DFT results

r2SCAN predicts that silver subfluoride (Ag2F) (P-3m1) has an ε2 at 0.5 eV excluding the intraband (Drude) term of 0.00, an ε2 at 0.75 eV excluding the intraband (Drude) term of 0.00, an ε2 at 1 eV excluding the intraband (Drude) term of 0.00, an ε2 at 1.25 eV excluding the intraband (Drude) term of 0.00, an ε2 at 1.5 eV excluding the intraband (Drude) term of 0.00 and an ε2 at 2 eV excluding the intraband (Drude) term of 0.00.

r2SCAN gives Sn3GaIr2Ba2 (Cm) an ε2 at 0.5 eV excluding the intraband (Drude) term of 52, an ε2 at 0.75 eV excluding the intraband (Drude) term of 44, an ε2 at 1 eV excluding the intraband (Drude) term of 22, an ε2 at 1.25 eV excluding the intraband (Drude) term of 19, an ε2 at 1.5 eV excluding the intraband (Drude) term of 15 and an ε2 at 2 eV excluding the intraband (Drude) term of 11.